At the r2SCAN shifted to the HSE06 gap level, RbYS₄ (#125) shows an ordinary refractive index at 589 nm of 2.54 and a real part of the refractive index for E ∥ c at 589 nm of 2.16.
At the r2SCAN shifted to the HSE06 gap level, Sr₃BN₃ (#123) shows an ordinary refractive index at 589 nm of 2.21 and a real part of the refractive index for E ∥ c at 589 nm of 3.02.